Simulation summary

When the (10-10) surface of TaAg2 [P6/mmm] is calculated with DFT (r2SCAN), the surface energy per unit area is 1.83 J/m².
We ran DFT (r2SCAN) on the (100) surface plane of Sc5ZrN4 [C2/m] and found that its surface energy per unit area is 1.22 J/m².
When the (100) surface plane of Pt5Sn [C2/m] (4.2 Å film) is calculated with MACE-MPA-0 (machine-learned potential), the surface energy per unit area is 1.76 J/m².
When the (001) surface plane of MgZr2O5 [Cmcm] is calculated with DFT (r2SCAN), the surface energy per unit area is 1.12 J/m².
When the (2-1-14) surface plane of SrIr2O6 [P-31m] (outermost layer SrO (out of SrIr2O2), subsurface 2 O, Ir2O (out of SrIr2O2) and 2 O) is calculated with DFT (r2SCAN), the surface energy per unit area is 0.92 J/m².
When the (112) surface plane of AgIn3As2S2 [P-4m2] (outermost layer S (out of AsS), subsurface In, As (out of AsS) and AgIn) is calculated with r²SCAN+rVV10, the surface energy per unit area is 0.78 J/m².
We ran DFT (r2SCAN) on the (01-12) surface plane of UHf4N5 [R-3m] and found that its surface energy per unit area is 2.44 J/m².
We ran DFT (r2SCAN) on the (112) surface plane of Rb2KScF6 [I4/m] (outermost layer 2 F, subsurface F) and found that its surface energy per unit area is 0.37 J/m².